First-principles data

Formula  Symmetry  System  Theory  Result
Mn2La3N5  Immm  -  r2SCAN meta-GGA  bulk over shear modulus 1.69; longitudinal sound speed 6.25 km/s; transverse sound speed 3.59 km/s; mean sound speed 3.99 km/s; Debye temperature 486 K; minimum lattice thermal conductivity 1.3 W/(m K)
BaGeF6  Fm-3m  -  r2SCAN meta-GGA  lowest optical phonon at the zone centre (negative if imaginary) -27.54 cm⁻¹; mean electronic relative permittivity 1.797; long-wavelength refractive index (mean over directions) 1.340; birefringence (extraordinary less ordinary index) 0.000
(010) FePSe surface  P2_1/c  PSe-terminated, with Fe beneath, from the bulk band edges  HSE06 hybrid DFT  surface ionization energy 5.57 eV
Ag2Al2S3Te  C2  -  GGA-PBEsol  volume 22.7 Å³ per atom
RhFeTeO6  P4_2nm  -  r2SCAN+U and HSE06  elastic constant (C11) 263 GPa; elastic constant (C12) 200 GPa; elastic constant (C13) 156 GPa; elastic constant (C33) 450 GPa; elastic constant (C44) 99.6 GPa; elastic constant (C66) 202 GPa
Fe8Co2Ga  C2/m  -  r2SCAN meta-GGA  field gradient Vzz (Co) -1.91 ×10²¹ V/m²; field gradient's asymmetry (Co) 0.76; quadrupole coupling size (Co) 19.4 MHz; highest NQR line (Co) 3.89 MHz; field gradient Vzz (Ga) 3.07 ×10²¹ V/m²; field gradient's asymmetry (Ga) 0.32
Sc2S3  Fddd  -  r2SCAN meta-GGA  mean linear thermal expansion at 300 K 10.8 ppm/K; mean linear thermal expansion from 300 to 1000 K 11.6 ppm/K; fully quasi harmonic thermal expansion at 300 K 11.2 ppm/K; mean Gruneisen parameter at 300 K 1.12; thermal pressure at 300 K 1.9 MPa/K; zero point swelling 0.59 % of volume
(110) Co4Mn surface  I4/m  11.6 Å thick film  SevenNet-0 (machine-learned potential)  surface energy 2.02 J/m²
Ga2ZnPt  Cmcm  -  r2SCAN meta-GGA  states at the Fermi level per eV per atom of its element (Pt 5d) 0.15; states at the Fermi level per eV per atom of its element (Zn 3d) 0.009; states at the Fermi level per eV per atom of its element (Ga 4s) 0.045; states at the Fermi level per eV per atom of its element (Ga 4p) 0.30
RuCrV  Amm2  -  r2SCAN with spin–orbit coupling  magnetic anisotropy constant 0.26 MJ/m³; magnetic anisotropy energy 0.032 meV per magnetic atom; magnetic anisotropy field 2.1 T; magnetic hardness parameter 1.83; bound on the energy product 20 kJ/m³; spin magnetisation 0.31 T
Pt4MoHfSi6  Pm  Al dopant on a Si site (next to 2 Hf, 2 Mo and 2 Pt), 1/12 substitution  r2SCAN meta-GGA  density of states within about 0.4 eV of the Fermi level 0.291 states/eV per atom
NiSnAs  Pmn21  -  r2SCAN meta-GGA  permittivity at 633 nm (ε1) 2.5; permittivity at 633 nm (ε2) 32